Calculated properties

formula & space group & theory & result \\
\hline
L12 TiRh₃ & - & optB88-vdW & unit cell volume 56.82 Å³; number of atoms in the cell 4 \\
TiW₂Al₅ & P4/mmm, No. 123 & GGA-PBEsol & unit cell volume (8 atoms) 120.4 Å³ \\
Ru₃Ir₂ZnSi₄ & P4/mmm, No. 123 & r²SCAN & unit cell volume (Z = 1) 127.9 Å³ \\
TlSe-type thallium indium selenide & - & HSE & unit cell volume (Z = 4) 465.9 Å³ \\